AlB2FeO6 in R-3, #148 was studied in r2SCAN (remark: not the ground state), where its magnetic moment per atom equals 0.50 Bohr magnetons per atom.
Within r2SCAN, AsCaPZn in C2/m, #12 is found to have a magnetic moment per atom of 0.00 Bohr magnetons per atom.
Within r2SCAN, GaGeMn2Ru4 in R-3m, #166 is found to have a magnetic moment per atom of 0.00 Bohr magnetons per atom.
IrCo2Ni2 in P4/n was studied in r2SCAN (remark: doubtful: two programs disagree under PBEsol), where its magnetic moment per atom equals 1.22 Bohr magnetons per atom.
zincblende SeZn was studied in r2SCAN, where its magnetic moment per atom equals 0.00 Bohr magnetons per atom.
Within r2SCAN+rVV10, CsRbEu2Bi2 in P4mm is found to have a magnetic moment per atom of 2.33 Bohr magnetons per atom.
AgCo2F8Ni in Cmmm, #65 was studied in r2SCAN+U, where its magnetic moment per atom equals 0.00 Bohr magnetons per atom.
Within r2SCAN+rVV10, Sb2SnTe4 in R-3m, #166 is found to have a magnetic moment per atom of 0.00 Bohr magnetons per atom.
Within r2SCAN, AgCd2InSe4 in I-42m, #121 is found to have a magnetic moment per atom of 0.00 Bohr magnetons per atom.
Within r2SCAN, Fe2RhTi3 in P4/mmm, #123 is found to have a magnetic moment per atom of 0.14 Bohr magnetons per atom.
La4Co3Cu in Pmm2 was studied in r2SCAN, where its magnetic moment per atom equals 0.00 Bohr magnetons per atom.
Within r2SCAN+rVV10, BaTe6WY2 in P21/m, #11 is found to have a magnetic moment per atom of 0.00 Bohr magnetons per atom.
Within r2SCAN, AlGeP in P3m1, #156 is found to have a magnetic moment per atom of 0.00 Bohr magnetons per atom.
CoCuF6 in P-1, #2 was studied in r2SCAN+U, where its magnetic moment per atom equals 0.25 Bohr magnetons per atom.
CrF7Mn in C2221, #20 was studied in r2SCAN+U+rVV10, where its magnetic moment per atom equals 0.00 Bohr magnetons per atom.
FePt9Zn2 in P4/mmm, #123 was studied in r2SCAN, where its magnetic moment per atom equals 0.00 Bohr magnetons per atom.
L12 MnNi3 in Pm-3m, #221 (+2% uniaxial strain parallel to [110]) was studied in HSE12s (remark: doubtful: the cell isn't fully relaxed), where its magnetic moment per atom equals 1.81 Bohr magnetons per atom. When unstrained MnNi3 (Cu3Au type, Pm-3m) is measured, the saturation moment per atom is 1.1 μB (0 K, ordered).
Within r2SCAN+U, MnPd3O6 in Cmmm is found to have a magnetic moment per atom of 0.00 Bohr magnetons per atom.
Within r2SCAN, PrCuAl in P-62m (remark: 4f moments left out) is found to have a magnetic moment per atom of 0.00 Bohr magnetons per atom. In experiments on it, the saturation moment per atom is 0.567 μB (Fe2P type, printed per rare-earth atom).
ScNbNi2Pb2 in R3m was studied in r2SCAN, where its magnetic moment per atom equals 0.00 Bohr magnetons per atom.
V6O11 in P-1 was studied in r2SCAN+U, where its magnetic moment per atom equals 0.47 Bohr magnetons per atom.
Within r2SCAN, MgZnS2 in P-4m2 is found to have a magnetic moment per atom of 0.00 Bohr magnetons per atom.
Within HSE06, Be3CdTe4 in I-42m, #121 is found to have a magnetic moment per atom of 0.00 Bohr magnetons per atom.
Ga3Ge5Zn2 in P-3m1, #164 was studied in r2SCAN, where its magnetic moment per atom equals 0.00 Bohr magnetons per atom.